DFT results

When electrons in BaAg2SnSe2S2 (C2) is calculated with HSE06 + spin-orbit coupling, the maximum power factor per unit relaxation time (PF/τ) at room temperature is 2.3 ×10¹⁰ W/(m K² s), the maximum power factor per unit relaxation time (PF/τ) at 600 K is 7.3 ×10¹⁰ W/(m K² s) and the maximum power factor per unit relaxation time (PF/τ) at 900 K is 11 ×10¹⁰ W/(m K² s).
When holes in BaPbO3 (Imma) is calculated with r2SCAN + spin-orbit coupling (remark: The undoped crystal's own electrons and holes change the coefficient by 10 μV/K or more up to 10¹⁸ per cm³ at 300 K, up to 10²⁰ at 600 K and up to 10²⁰ at 900 K, and the second set's often at heavier doping and lower temperature too. Those values, of which some even have their sign reversed, hang on the gap, and on giving electrons and holes the same relaxation time. r2SCAN usually makes a gap too narrow. HSE06 gives these bands a gap of 0.49 eV), the maximum power factor per unit relaxation time (PF/τ) at room temperature is 27 ×10¹⁰ W/(m K² s), the maximum power factor per unit relaxation time (PF/τ) at 600 K is 63 ×10¹⁰ W/(m K² s) and the maximum power factor per unit relaxation time (PF/τ) at 900 K is 76 ×10¹⁰ W/(m K² s).